Compound	Case	Theory	Coherence fraction κ_C/(κ_P + κ_C) at room temperature from r2SCAN BTE calculations with one element's mass modified [%]	Four-phonon scattering fraction for heat-carrying modes at room temperature from the Boltzmann transport equation with r2SCAN and an altered atomic mass for one element [%]	Mean free path Λ_50 at which the normalized cumulative κ_lat reaches 0.5 (r²SCAN BTE, one element's mass modified, T = 300 K) [nm]	κ_L along a at room temperature (BTE, r2SCAN, one element's mass modified) [W/m-K]	κ_l,b (300 K, BTE, r2SCAN, mass substitution on one element) [W/m-K]	c-axis lattice thermal conductivity at room temperature from the Boltzmann transport equation in r2SCAN with the atomic mass of one element altered [W/m-K]
sulvanite-type copper tantalum telluride	temperature: 300, mass of: Cu, mass: 16.0	Boltzmann equation in r²SCAN, with Cu's mass set to 16	0.45	13.0	143.8	9.00	9.00	9.00